Simulation summary

* ZrO2 with a crystalline MoZr metal gate: r²SCAN (remark: a learned potential made the glass) metal work function after separation from the dielectric 3.842 eV, work of separation with slabs frozen at the interface geometry 3.772 J/m2
* ZrO2 with a largely disordered CrHf metal gate: r²SCAN (remark: a learned potential made the glass) metal work function after separation from the dielectric 3.704 eV, work of separation with slabs frozen at the interface geometry 4.974 J/m2
* Sr on amorphous Al2O3: r²SCAN (remark: a learned potential made the glass) metal work function after separation from the dielectric 2.54 eV
* HfSiO4 with a Re metal gate: r²SCAN (remark: a learned potential made the glass) metal work function after separation from the dielectric 4.542 eV, work of separation with slabs frozen at the interface geometry 1.571 J/m2
* Al2O3 with a crystalline TaZr metal gate, with 2 O/nm² at the interface: r²SCAN (remark: a learned potential made the glass) metal work function after separation from the dielectric 4.090 eV, work of separation with slabs frozen at the interface geometry 3.285 J/m2
* HfSiO4 with a Nb3Al metal gate: r²SCAN (remark: a learned potential made the glass) metal work function after separation from the dielectric 3.886 eV, work of separation with slabs frozen at the interface geometry 1.270 J/m2
* HfO2 with a crystalline W3Ta metal gate: r²SCAN (remark: a learned potential made the glass) metal work function after separation from the dielectric 4.011 eV, work of separation with slabs frozen at the interface geometry 3.582 J/m2
* crystalline Hf3NbN4 on amorphous Al2O3: r²SCAN (remark: a learned potential made the glass) metal work function after separation from the dielectric 4.435 eV, work of separation with slabs frozen at the interface geometry 0.942 J/m2
* ZrO2 with a crystalline Mo3VN4 metal gate, with 7 O/nm² at the interface: r²SCAN (remark: a learned potential made the glass) metal work function after separation from the dielectric 5.318 eV
* ZrO2 with a crystalline Ti metal gate, with 4.5 O/nm² at the interface: r²SCAN (remark: a learned potential made the glass) metal work function after separation from the dielectric 4.136 eV, work of separation with slabs frozen at the interface geometry 4.499 J/m2
* crystalline Ni3Ta on amorphous HfSiO4 with 7 O/nm² between them: r²SCAN (remark: a learned potential made the glass) metal work function after separation from the dielectric 5.259 eV, work of separation with slabs frozen at the interface geometry 2.051 J/m2
* HfO2 with a crystalline MoVC2 metal gate, with 4.5 O/nm² at the interface: r²SCAN (remark: a learned potential made the glass) metal work function after separation from the dielectric 5.455 eV
* ZrO2 with a largely disordered La3Ta metal gate: r²SCAN (remark: a learned potential made the glass) metal work function after separation from the dielectric 2.805 eV, work of separation with slabs frozen at the interface geometry 4.120 J/m2
* crystalline MoZrC2 on amorphous ZrO2: r²SCAN (remark: a learned potential made the glass) metal work function after separation from the dielectric 3.451 eV, work of separation with slabs frozen at the interface geometry 1.996 J/m2
* HfO2 with a WY metal gate: r²SCAN (remark: a learned potential made the glass) metal work function after separation from the dielectric 2.971 eV, work of separation with slabs frozen at the interface geometry 3.332 J/m2
* HfSiO4 with a crystalline PtW metal gate: r²SCAN (remark: a learned potential made the glass) metal work function after separation from the dielectric 5.018 eV, work of separation with slabs frozen at the interface geometry 1.784 J/m2